Computed values

Compound; Space group; Theory; Result
NaCuFe2S4; Cm; r²SCAN+rVV10; "maximum local moment m_max 3.33 Bohr magnetons; spontaneous magnetization 0.00 T; min(E_non-FM) − E_FM -441.1 meV per magnetic atom"
Ti2CoH6; Fm-3m; r2SCAN; "maximum local moment m_max 0.41 Bohr magnetons; spontaneous magnetization 0.00 T; spin polarization ratio at the Fermi energy (absolute value) 0.0 %; min(E_non-FM) − E_FM -4.6 meV per magnetic atom"
LiV8O16; P1; r²SCAN+U; "maximum local moment m_max 1.31 Bohr magnetons; spontaneous magnetization 0.44 T; min(E_non-FM) − E_FM 18 meV per magnetic atom"
LaCo3Ni2; Cmmm; r2SCAN; "maximum local moment m_max 1.82 Bohr magnetons; spontaneous magnetization 0.71 T; spin polarization ratio at the Fermi energy (absolute value) 65 %; min(E_non-FM) − E_FM 19 meV per magnetic atom"